crystal, method, shortest interatomic distance across the interface [angstrom]
SiO2(001) (P43212)/hexagonal GaN(11-20) interface, r2SCAN+rVV10, 1.74